LiAlSi2N4 (Pmn21, #31) by GGA-PBE -> D_calc 3.07 g cm⁻³, decomposition energy (negative if stable) 37 meV per atom, cohesive energy (E_coh) 5.56 eV/atom
Pa3O6Cl (R-3m, #166) by GGA-PBE -> D_calc 8.96 g cm⁻³, decomposition energy (negative if stable) 18 meV per atom, cohesive energy (E_coh) 7.46 eV/atom, total density of states (TDOS) at E_F 1.02 per eV per atom